First-principles data

- ScNbGe(001) surface (P4/nmm, No. 129), film thickness 7.4 Å: PBEsol+DMFT electronic heat capacity coefficient 7.845 mJ/(mol K²)
- CuZnCr4Se8 (F-43m): r2SCAN constant-volume heat capacity at 50 K 91 J/(mol K), constant-volume heat capacity at 100 K 214 J/(mol K), constant-volume heat capacity at 200 K 304 J/(mol K), constant-volume heat capacity at 298 K 328 J/(mol K), constant-volume heat capacity at 600 K 343 J/(mol K), constant-volume heat capacity at 1000 K 347 J/(mol K)